Simulation summary

| Compound | Symmetry | Theory | E above hull [meV atom⁻¹] | Cohesive energy [eV/atom] | Mass per unit volume [g/cm³] | Heat of formation with spin-orbit effects included [eV/atom] |
|---|---|---|---|---|---|---|
| TlMgAsO4·6H2O | Pmn21 | r2SCAN+rVV10 | 0.0 | 3.85 | 3.30 | -1.297 |
| Rb₂IrTe₃O₁₂ | C2/m, #12 | r²SCAN | 0.0 | 4.02 | 6.00 | -1.259 |